crystal, space group, method, result
ScTiCu₄Al₂, P4/mmm, r2SCAN meta-GGA, energy above the convex hull 0.0 meV atom⁻¹; cohesion energy 4.33 eV per atom; DOS at the Fermi level 0.25 per eV per atom; bare electronic specific heat coefficient γ 4.80 mJ/(mol K²); mass per unit volume 5.97 g/cm³
NiTi₂Te₄, C2/m, r2SCAN meta-GGA, energy above the convex hull 92 meV atom⁻¹; cohesion energy 3.95 eV per atom; DOS at the Fermi level 0.47 per eV per atom; bare electronic specific heat coefficient γ 7.84 mJ/(mol K²); mass per unit volume 6.76 g/cm³; spin-orbit-corrected formation energy per atom -0.640 eV per atom
HfTi₃Ta, P1̄, r2SCAN meta-GGA, energy above the convex hull 88 meV atom⁻¹; cohesion energy 5.60 eV per atom; DOS at the Fermi level 1.01 per eV per atom; bare electronic specific heat coefficient γ 11.85 mJ/(mol K²); mass per unit volume 8.99 g/cm³; spin-orbit-corrected formation energy per atom 0.071 eV per atom
NpPt, Cmcm, r2SCAN meta-GGA, energy above the convex hull 0.0 meV atom⁻¹; cohesion energy 6.09 eV per atom; DOS at the Fermi level 0.71 per eV per atom; bare electronic specific heat coefficient γ 3.36 mJ/(mol K²); mass per unit volume 15.41 g/cm³; spin-orbit-corrected formation energy per atom -0.995 eV per atom
AgAu₅Al₂, Immm, r2SCAN meta-GGA, energy above the convex hull 96 meV atom⁻¹; cohesion energy 3.56 eV per atom; DOS at the Fermi level 0.29 per eV per atom; bare electronic specific heat coefficient γ 5.52 mJ/(mol K²); mass per unit volume 13.85 g/cm³; spin-orbit-corrected formation energy per atom -0.178 eV per atom
Sr₁₀As₄O₃, I4/mmm, r2SCAN+rVV10, energy above the convex hull 131 meV atom⁻¹; cohesion energy 4.14 eV per atom; DOS at the Fermi level 0.36 per eV per atom; bare electronic specific heat coefficient γ 14.6 mJ/(mol K²); mass per unit volume 4.65 g/cm³
Y2W2C3, C2/m, r2SCAN meta-GGA, energy above the convex hull 37 meV atom⁻¹; cohesion energy 7.11 eV per atom; DOS at the Fermi level 0.36 per eV per atom; bare electronic specific heat coefficient γ 5.95 mJ/(mol K²); mass per unit volume 9.28 g/cm³; spin-orbit-corrected formation energy per atom -0.378 eV per atom
Ga₆Ge₅, R3̄c, r2SCAN meta-GGA, energy above the convex hull 70 meV atom⁻¹; cohesion energy 3.24 eV per atom; DOS at the Fermi level 0.003 per eV per atom; bare electronic specific heat coefficient γ 0.08 mJ/(mol K²); mass per unit volume 5.87 g/cm³
Sc₆TcTl₂, P6̄2m, r2SCAN meta-GGA, energy above the convex hull 1 meV atom⁻¹; cohesion energy 4.16 eV per atom; DOS at the Fermi level 0.87 per eV per atom; bare electronic specific heat coefficient γ 18.36 mJ/(mol K²); mass per unit volume 6.33 g/cm³; spin-orbit-corrected formation energy per atom -0.348 eV per atom
CoZn₇, Fm3̄m, r2SCAN meta-GGA, energy above the convex hull 74 meV atom⁻¹; cohesion energy 1.87 eV per atom; DOS at the Fermi level 0.39 per eV per atom; bare electronic specific heat coefficient γ 7.28 mJ/(mol K²); mass per unit volume 8.08 g/cm³
BaAuGa₂Ge, I4̄m2, r2SCAN meta-GGA, energy above the convex hull 75 meV atom⁻¹; cohesion energy 3.51 eV per atom; DOS at the Fermi level 0.34 per eV per atom; bare electronic specific heat coefficient γ 4.00 mJ/(mol K²); mass per unit volume 7.95 g/cm³; spin-orbit-corrected formation energy per atom -0.513 eV per atom
Ti₂Fe₂CoIrGa₂, P4̄m2, r2SCAN meta-GGA, energy above the convex hull 60 meV atom⁻¹; cohesion energy 5.00 eV per atom; DOS at the Fermi level 0.06 per eV per atom; bare electronic specific heat coefficient γ 1.12 mJ/(mol K²); mass per unit volume 9.85 g/cm³; spin-orbit-corrected formation energy per atom -0.466 eV per atom
TmRh₂Si₂, I4/mmm, r2SCAN meta-GGA, energy above the convex hull 0.0 meV atom⁻¹; DOS at the Fermi level 0.42 per eV per atom; bare electronic specific heat coefficient γ 4.95 mJ/(mol K²); mass per unit volume 8.99 g/cm³
Fe₆Ni₅Ir, Cmmm, r2SCAN meta-GGA, energy above the convex hull 38 meV atom⁻¹; cohesion energy 4.96 eV per atom; DOS at the Fermi level 0.71 per eV per atom; bare electronic specific heat coefficient γ 20.2 mJ/(mol K²); mass per unit volume 9.80 g/cm³; spin-orbit-corrected formation energy per atom -0.095 eV per atom
AgAl₇, Fmmm, r2SCAN meta-GGA, energy above the convex hull 43 meV atom⁻¹; cohesion energy 3.47 eV per atom; DOS at the Fermi level 0.36 per eV per atom; bare electronic specific heat coefficient γ 6.80 mJ/(mol K²); mass per unit volume 3.80 g/cm³
ZrAu₂, I4/mmm, r2SCAN meta-GGA, energy above the convex hull 0.0 meV atom⁻¹; cohesion energy 4.82 eV per atom; DOS at the Fermi level 0.34 per eV per atom; bare electronic specific heat coefficient γ 2.40 mJ/(mol K²); mass per unit volume 14.32 g/cm³; spin-orbit-corrected formation energy per atom -0.668 eV per atom